DFT results

When Al2CaBa (space group Cmcm) is calculated with DFT (r2SCAN), the crystal binding energy relative to isolated atoms is 3.07 eV per atom and the theoretical density is 2.57 g/cc.
When Pnma Ca3AsN(100) on F-43m BP(110) is calculated with r2SCAN+rVV10, the work of separation (WoS) is 1.12 J m⁻² and the shortest distance across the interface is 2.97 Å.